Calculations on the KHgF3(110)/InAs(110) heterojunction with r²SCAN+rVV10 with HSE06 band edges yield a valence band offset (KHgF3 relative to InAs) of -1.12 eV and a conduction band offset (KHgF3 relative to InAs) of 0.757 eV.
With r²SCAN+rVV10 with HSE06 band edges, we obtain for the RuAs2(010)/GaP(110) heterojunction a valence band offset (RuAs2 relative to GaP) of -0.37 eV and a conduction band offset (RuAs2 relative to GaP) of -1.59 eV.
Calculations on R-3c GaF3(0001) on P63/mmc MoTe2(0001) with r²SCAN+rVV10 with HSE06 band edges yield a valence band offset (GaF3 relative to MoTe2) of -7.48 eV and a conduction band offset (GaF3 relative to MoTe2) of -0.926 eV.
With r²SCAN+rVV10 with HSE06 band edges, we obtain for P63/mmc MoSe2(0001) on F-43m ZnSe(110) a valence band offset (MoSe2 relative to ZnSe) of 0.88 eV and a conduction band offset (MoSe2 relative to ZnSe) of -0.06 eV.